First-principles data

monoclinic Ca$_3$Mg$_3$Ag$_2$Au$_4$ in Cm was studied in GGA-PBEsol, where its conventional cell volume (Z = 2) equals 515.1 Å³ and its volume per atom equals 21.46 Å³.
cubic Ca$_3$PN in Pm$\bar{3}$m was studied in r²SCAN, where its unit-cell volume equals 103.8 Å³, its number of atoms in the cell equals 5 and its volume per atom equals 20.75 Å³.
Within LDA, orthorhombic Pb$_2$Sb$_2$O$_4$ICl in Amm2 is found to have a conventional cell volume of 387.2 Å³ and a number of formula units Z of 2.
hexagonal Bi$_2$Ta$_3$S$_6$ in P6$_3$/mcm was studied in r²SCAN, where its cell volume V (Z = 2) equals 499.0 Å³.
Within SevenNet-l3i5 (machine-learned potential), orthorhombic Al$_4$ZrTiO$_{10}$ in Amm2 is found to have a cell volume V of 352.7 Å³ and a number of formula units Z of 2.
Within GGA-PBE, monoclinic YAl$_4$GaN$_6$ in C2 is found to have a unit-cell volume (24 atoms) of 235.5 Å³ and a volume per atom of 9.814 Å³.
tetragonal Ag$_2$CdSiTe$_4$ in I$\bar{4}$2m was studied in LDA, where its conventional cell volume (Z = 2) equals 481.9 Å³.
Within r²SCAN, triclinic LiMgH$_2$(BH$_4$) in P$\bar{1}$ is found to have a volume of the conventional unit cell of 165.8 Å³ and a number of formula units Z of 2.
orthorhombic WMoRh$_2$ in Cmmm was studied in r²SCAN, where its unit cell volume equals 116.5 Å³, its number of formula units Z equals 2 and its volume per atom equals 14.56 Å³.
monoclinic BiSb$_3$STe$_5$ in Cm was studied in revPBE+D3(BJ), where its unit cell volume equals 591.4 Å³, its number of atoms in the cell equals 20 and its volume per atom equals 29.57 Å³.
tetragonal Zr$_5$Si$_3$ in I4/mcm was studied in r²SCAN, where its unit-cell volume (32 atoms) equals 611.5 Å³ and its volume per atom equals 19.11 Å³.
Within HISS, tetragonal AuZn$_2$Ga in P4/mmm is found to have a volume of the conventional unit cell (Z = 1) of 63.97 Å³.
TlSe-type InGaTe$_2$ was studied in MS1, where its cell volume equals 485.2 Å³, its number of formula units Z equals 4 and its volume per atom equals 30.33 Å³.
Within r²SCAN, tetragonal YGe$_2$ in I4$_1$/amd is found to have a cell volume of 259.7 Å³ and a number of atoms in the cell of 12.
Within r²SCAN, orthorhombic RbMoO$_2$(AsO$_4$) in Fddd is found to have a volume of the conventional unit cell of 2324 Å³ and a number of formula units Z of 16.
Within GGA-PBE, tetragonal La$_4$Ni$_3$O$_8$ in I4/mmm is found to have a volume of the unit cell (30 atoms) of 414.7 Å³.
hexagonal NbPdGa in P$\bar{6}$m2 was studied in WC, where its volume of the unit cell equals 46.57 Å³ and its number of atoms in the cell equals 3.
C4H6S4 in P21/c was studied in r2SCAN+D3(BJ), where its unit cell volume (Z = 2) equals 352.9 Å³ and its volume per atom equals 12.61 Å³.
CoNiSi4 in P4/mmm was studied in MACE-MPA-0 (machine-learned potential), where its cell volume V equals 78.82 Å³ and its number of formula units Z equals 1.
Within r2SCAN+D4, C3N3F3 in C2/c is found to have a unit cell volume (36 atoms) of 482.8 Å³ and a volume per atom of 13.41 Å³.
trigonal SiC in P3m1 was studied in PET-OMAD-S (machine-learned potential), where its cell volume V (Z = 5) equals 103.5 Å³.
monoclinic Ti$_3$MoCo$_2$SiGe$_2$ in Pm was studied in r²SCAN, where its unit cell volume equals 125.9 Å³, its number of atoms in the cell equals 9 and its volume per atom equals 13.99 Å³.
monoclinic Zn$_2$Ga$_3$AlIn$_2$ in C2/m was studied in MACE-MPA-0 (machine-learned potential), where its conventional cell volume (16 atoms) equals 317.0 Å³.
Sr2TiGeO6 in Fm-3m was studied in LDA, where its conventional cell volume (Z = 4) equals 447.9 Å³ and its volume per atom equals 11.20 Å³.
orthorhombic CaMgAu$_2$Al in F222 was studied in AM05, where its conventional cell volume (20 atoms) equals 417.4 Å³ and its volume per atom equals 20.87 Å³.
trigonal CdZn$_2$S$_3$ in P31m was studied in PET-OMat-S (machine-learned potential), where its cell volume V (12 atoms) equals 265.1 Å³.
Within r2SCAN+rVV10, Rb3Ce2HoS6 in C2/m is found to have a unit cell volume of 686.2 Å³ and a number of formula units Z of 2.
rhombohedral HgPbSTe in R3m was studied in PET-OMAD-S (machine-learned potential), where its conventional cell volume (hexagonal axes, Z = 3) equals 315.1 Å³.
Within AM05, orthorhombic Sc$_3$AlN$_4$ in Pmmm is found to have a conventional cell volume of 84.33 Å³ and a number of formula units Z of 1.
hexagonal Cd$_3$SeTe$_2$ in P6$_3$mc was studied in GGA-PBEsol, where its unit cell volume equals 382.4 Å³, its number of formula units Z equals 2 and its volume per atom equals 31.86 Å³.
Within r²SCAN, SrPd5As2 in Immm is found to have a unit cell volume (Z = 2) of 289.9 Å³ and a volume per atom of 18.12 Å³.
GdMgAlSiN4 in I-4 was studied in HSE, where its unit cell volume equals 184.5 Å³ and its number of atoms in the cell equals 16.